DFT results

## beta-CdP2 (P4_32_12, tetragonal), sulfur-on-phosphorus substitution (SP), site 8b at 0.02 0.02 0.63, in the growth that favours it most
r2SCAN with HSE06 band edges results
ΔE_f(q = +1) with the Fermi energy at the VBM: 0.37 eV
ΔE_f(q = 0) with the Fermi energy at the VBM: 1.87 eV
ΔE_f(q = -1) with the Fermi energy at the VBM: 3.40 eV

## AgCuIn2Se4 (I-4, tetragonal), (101) slab, Ag-terminated, with Se beneath, from the bulk band edges
HSE06 results
surface ionization energy: 5.67 eV

## Ir2MoGa (P4/mmm, tetragonal)
r2SCAN results
DOS at the Fermi level (SOC included): 0.33 per eV per atom

## RbBaSb (P6_3/mmc, hexagonal)
r2SCAN+rVV10 results
formation energy relative to the convex hull: 0.0 meV/atom
atomisation energy per atom: 2.97 eV/atom
density ρ: 4.82 g/cm^3
spin-orbit-corrected formation energy per atom: -1.019 eV/atom

## ruthenium diarsenide (001) [Pnnm] on zinc cyanamide (110) [I-42d]
r2SCAN+rVV10 with HSE06 band edges results
valence band offset of RuAs2 with respect to ZnCN2: 1.64 eV
conduction band offset of RuAs2 with respect to ZnCN2: -2.28 eV

## ScPt(110) [Pm-3m] grown on lithium orthoniobate (110) [I-43m]
r2SCAN+rVV10 results
closest atomic contact across the interface: 1.97 Å
potential step due to the interface dipole: 0.678 eV

## Y3GaS6 (Cmc2_1, orthorhombic)
derived from r2SCAN and from the RPA on formation and cohesion (on r2SCAN's orbitals) results
RPA formation energy minus that of the density functional: -0.023 eV/atom

## Hf2ON2 (P1, triclinic)
r2SCAN results
hole effective mass along a direction 12° from [110]: 1.4 m_0
m_h* (17° from c*): 2.6 m_0
hole effective mass along a direction 13° from [1−1−1]: 5.0 m_0